r2SCAN meta-GGA run on Ba2Rh4InSn [P-3m1, No. 164] finished: field gradient Vzz (Ba) = -15.6 ×10²¹ V/m², field gradient's asymmetry (Ba) = 0.00, quadrupole coupling size (Ba) = 88.9 MHz, highest NQR line (Ba) = 44.4 MHz, field gradient Vzz (In) = 28.5 ×10²¹ V/m², field gradient's asymmetry (In) = 0.00
r2SCAN meta-GGA run on Ti4GeSi [P4/mcc] finished: field gradient Vzz (Ti) = 1.25 ×10²¹ V/m², field gradient's asymmetry (Ti) = 0.83, quadrupole coupling size (Ti) = 7.49 MHz, highest NQR line (Ti) = 1.48 MHz, field gradient Vzz (Ge) = 11.8 ×10²¹ V/m², field gradient's asymmetry (Ge) = 0.00
r2SCAN meta-GGA run on SrYAlS4 [P2_1/m, No. 11] finished: field gradient Vzz (Sr) = -4.33 ×10²¹ V/m², field gradient's asymmetry (Sr) = 0.62, quadrupole coupling size (Sr) = 31.9 MHz, highest NQR line (Sr) = 5.15 MHz, field gradient Vzz (Y) = 7.43 ×10²¹ V/m², field gradient's asymmetry (Y) = 0.72
r²SCAN+U run on Ca3FeAlZr2SiO12 [I-42d, No. 122] finished: field gradient Vzz (Zr) = 9.13 ×10²¹ V/m², field gradient's asymmetry (Zr) = 0.31, quadrupole coupling size (Zr) = 38.8 MHz, highest NQR line (Zr) = 11.4 MHz
r2SCAN meta-GGA run on SrZnOSe [P2_12_12_1, No. 19] finished: field gradient Vzz (Se) = 13.8 ×10²¹ V/m², field gradient's asymmetry (Se) = 0.83
r2SCAN meta-GGA run on Cu2CdSnS4 (copper cadmium tin sulphide) [Pmn2_1, No. 31] finished: field gradient Vzz (Sn) = 0.91 ×10²¹ V/m², field gradient's asymmetry (Sn) = 0.33
r²SCAN+U run on Cs2LaPu3O12 [C2/m, No. 12] finished: field gradient Vzz (Cs) = -6.25 ×10²¹ V/m², field gradient's asymmetry (Cs) = 0.13, quadrupole coupling size (Cs) = 0.518 MHz, highest NQR line (Cs) = 0.111 MHz, field gradient Vzz (La) = 16.0 ×10²¹ V/m², field gradient's asymmetry (La) = 0.58
r²SCAN+U run on PbMnCr2O8 [C2/m, No. 12] finished: field gradient Vzz (Pb) = -16.7 ×10²¹ V/m², field gradient's asymmetry (Pb) = 0.51, field gradient Vzz (Mn) = -1.14 ×10²¹ V/m², field gradient's asymmetry (Mn) = 0.95, quadrupole coupling size (Mn) = 9.08 MHz, highest NQR line (Mn) = 2.42 MHz
r2SCAN meta-GGA run on RbHfTiN3 [Cmcm, No. 63] finished: field gradient Vzz (Rb) = 12.4 ×10²¹ V/m², field gradient's asymmetry (Rb) = 0.01, quadrupole coupling size (Rb) = 40.1 MHz, highest NQR line (Rb) = 20.0 MHz, field gradient Vzz (Hf) = 10.9 ×10²¹ V/m², field gradient's asymmetry (Hf) = 0.14
r²SCAN+rVV10 run on Tl3Pu2TiSe6 [C2/m] finished: field gradient Vzz (Ti) = 5.45 ×10²¹ V/m², field gradient's asymmetry (Ti) = 0.52, quadrupole coupling size (Ti) = 32.5 MHz, highest NQR line (Ti) = 6.78 MHz
r²SCAN+rVV10 run on K2ZnGeTe4 [I-42m] finished: field gradient Vzz (K) = 1.88 ×10²¹ V/m², field gradient's asymmetry (K) = 0.15, quadrupole coupling size (K) = 2.73 MHz, highest NQR line (K) = 1.37 MHz, field gradient Vzz (Zn) = -0.98 ×10²¹ V/m², field gradient's asymmetry (Zn) = 0.00
r2SCAN meta-GGA run on Ca2SiS4 [Pnma] finished: field gradient Vzz (Si) = -0.64 ×10²¹ V/m², field gradient's asymmetry (Si) = 0.39
r2SCAN meta-GGA run on VMo2Si6 [C222] finished: field gradient Vzz (V) = -2.02 ×10²¹ V/m², field gradient's asymmetry (V) = 0.32, quadrupole coupling size (V) = 2.54 MHz, highest NQR line (V) = 0.540 MHz, field gradient Vzz (Mo) = -3.46 ×10²¹ V/m², field gradient's asymmetry (Mo) = 0.19
r2SCAN meta-GGA run on Mg3Rh4Al [P4/mmm, No. 123] finished: field gradient Vzz (Al) = -0.44 ×10²¹ V/m², field gradient's asymmetry (Al) = 0.00, quadrupole coupling size (Al) = 1.57 MHz, highest NQR line (Al) = 0.470 MHz
r2SCAN meta-GGA run on TlMnSeF2 [P4/mmm, No. 123] finished: field gradient Vzz (Se) = -19.0 ×10²¹ V/m², field gradient's asymmetry (Se) = 0.00, field gradient Vzz (F) = 9.34 ×10²¹ V/m², field gradient's asymmetry (F) = 0.11
r²SCAN+U+rVV10 run on RbVBr3 [P-3c1, No. 165] finished: field gradient Vzz (Rb) = 1.55 ×10²¹ V/m², field gradient's asymmetry (Rb) = 0.13, quadrupole coupling size (Rb) = 5.01 MHz, highest NQR line (Rb) = 2.51 MHz
r2SCAN meta-GGA run on Cu4AgSn [F-43m, No. 216] finished: field gradient Vzz (Cu) = -6.46 ×10²¹ V/m², field gradient's asymmetry (Cu) = 0.00, quadrupole coupling size (Cu) = 34.4 MHz, highest NQR line (Cu) = 17.2 MHz, field gradient Vzz (Ag) = 0.00 ×10²¹ V/m², field gradient Vzz (Sn) = 0.00 ×10²¹ V/m²
r2SCAN meta-GGA run on GdOs2 [P6_3/mmc, No. 194] finished: field gradient Vzz (Gd) = -1.96 ×10²¹ V/m², field gradient's asymmetry (Gd) = 0.00, quadrupole coupling size (Gd) = 60.3 MHz, highest NQR line (Gd) = 30.1 MHz
r²SCAN+rVV10 run on Zr3Bi2Sb [Cmcm, No. 63] finished: field gradient Vzz (Bi) = -35.6 ×10²¹ V/m², field gradient's asymmetry (Bi) = 0.21, quadrupole coupling size (Bi) = 363 MHz, highest NQR line (Bi) = 60.3 MHz, field gradient Vzz (Sb) = -1.68 ×10²¹ V/m², field gradient's asymmetry (Sb) = 0.42
r2SCAN meta-GGA run on Ni2P (dinickel phosphide) [Pnma, No. 62] finished: field gradient Vzz (P) = -2.02 ×10²¹ V/m², field gradient's asymmetry (P) = 0.88
r2SCAN meta-GGA run on Ba3ZnOs2O9 [P63/mmc] finished: field gradient Vzz (Zn) = 0.75 ×10²¹ V/m², field gradient's asymmetry (Zn) = 0.61, quadrupole coupling size (Zn) = 2.21 MHz, highest NQR line (Zn) = 0.624 MHz
r²SCAN+rVV10 run on C15H12ClN3O4 [Cc, No. 9] finished: field gradient Vzz (Cl) = 34.8 ×10²¹ V/m², field gradient's asymmetry (Cl) = 0.19, quadrupole coupling size (Cl) = 68.8 MHz, highest NQR line (Cl) = 34.6 MHz
r2SCAN meta-GGA run on Mn3NiRh2As3 [Amm2, No. 38] finished: field gradient Vzz (Ni) = -0.98 ×10²¹ V/m², field gradient's asymmetry (Ni) = 0.65, quadrupole coupling size (Ni) = 3.85 MHz, highest NQR line (Ni) = 2.06 MHz, field gradient Vzz (Rh) = -1.75 ×10²¹ V/m², field gradient's asymmetry (Rh) = 0.10
r2SCAN meta-GGA run on Ba3Sr2Au4 [C2/m, No. 12] finished: field gradient Vzz (Sr) = -2.48 ×10²¹ V/m², field gradient's asymmetry (Sr) = 0.39, quadrupole coupling size (Sr) = 18.3 MHz, highest NQR line (Sr) = 3.01 MHz